Calculated properties

Zn2InGa8 in Cm by DFT (r2SCAN) -> convex hull distance ΔE<sub>hull</sub> 64 meV atom⁻¹, cohesive energy (E<sub>coh</sub>) 2.49 eV per atom, N(E<sub>F</sub>) 0.30 per eV per atom, unenhanced Sommerfeld coefficient γ 7.9 mJ/(mol K²), crystal density 6.41 g/cm^3
As<sub>5</sub>GeSc<sub>6</sub> in C2/m by DFT (r2SCAN) -> convex hull distance ΔE<sub>hull</sub> 50 meV atom⁻¹, cohesive energy (E<sub>coh</sub>) 4.96 eV per atom, N(E<sub>F</sub>) 0.22 per eV per atom, unenhanced Sommerfeld coefficient γ 6.4 mJ/(mol K²), crystal density 4.82 g/cm^3
amorphous Mo76Fe15N9 by DFT (r2SCAN) (remark: a learned potential made the glass; some cells are partly ordered) -> phonon contribution to the entropy at 300 K 3.75 k_B per atom, zero-point energy 36.4 meV atom⁻¹
Ga<sub>2</sub>Ti<sub>3</sub> in R-3m by PBEsol+DMFT -> electronic heat capacity coefficient 20.105 mJ/(mol K²)
B<sub>2</sub>Nb<sub>3</sub> in P4/mbm, temperature: melting, phases: both by ab initio molecular dynamics (r2SCAN, at a learned potential's melting point) -> latent heat of fusion (AIMD) 269.0 kJ/mol, volume change on melting 9.1 %, density ρ in the molten state at the predicted melting temperature (ab initio MD) 6.74 g/cm^3, DFT-MD melt DOS(E<sub>F</sub>) at the computed melting point 0.64 per eV and atom, V<sub>solid</sub> at the calculated melting point T<sub>m</sub> (ab initio MD) 13.58 Å3/atom
Co2Si in Pnma by PBEsol+DMFT -> electronic heat capacity coefficient 14.226 mJ/(mol K²)
Th3Al2C2 in I4/mmm by DFT (r2SCAN) -> convex hull distance ΔE<sub>hull</sub> 5 meV atom⁻¹, cohesive energy (E<sub>coh</sub>) 6.20 eV per atom, N(E<sub>F</sub>) 0.30 per eV per atom, unenhanced Sommerfeld coefficient γ 4.97 mJ/(mol K²), crystal density 8.71 g/cm^3, formation energy E<sub>f</sub> calculated with spin–orbit coupling (SOC) -0.462 eV per atom
BaGaPd in Pbcm by DFT (r2SCAN) -> convex hull distance ΔE<sub>hull</sub> 83 meV atom⁻¹, cohesive energy (E<sub>coh</sub>) 3.61 eV per atom, N(E<sub>F</sub>) 0.39 per eV per atom, unenhanced Sommerfeld coefficient γ 2.79 mJ/(mol K²), crystal density 7.00 g/cm^3
Al<sub>2</sub>InP<sub>2</sub>Sb in Cm by PET-OMAD-S (machine-learned potential) -> minimum optical phonon frequency ω<sub>min</sub> at the Γ point (imaginary modes negative) 63.46 cm⁻¹, mean coefficient of linear thermal expansion at T = 300 K 3.655 ppm/°C, Grüneisen parameter at 300 K 0.477, heat capacity at 300 K under constant pressure 132.66 J/(mol K), entropy at 298.15 K 177.54 J/(mol K)
YVO4 in I41/amd by DFT (PBEsol) -> mean coefficient of linear thermal expansion at T = 300 K 3.812 ppm/°C, Grüneisen parameter at 300 K 0.664, heat capacity at 300 K under constant pressure 111.72 J/(mol K), entropy at 298.15 K 115.50 J/(mol K); vs expt.: linear thermal expansion coefficient 7.3 10⁻⁶/K, heat capacity 115 J/(mol K) (zircon, 298 K)
Br<sub>9</sub>Cu<sub>2</sub>K<sub>3</sub>Pd in P-3m1 by r2SCAN+U+rVV10 -> convex hull distance ΔE<sub>hull</sub> 26 meV atom⁻¹, N(E<sub>F</sub>) 0.24 per eV per atom, unenhanced Sommerfeld coefficient γ 8.5 mJ/(mol K²), crystal density 4.44 g/cm^3
CuTi<sub>3</sub> in Fm-3m by PBEsol+DMFT -> electronic heat capacity coefficient 26.016 mJ/(mol K²)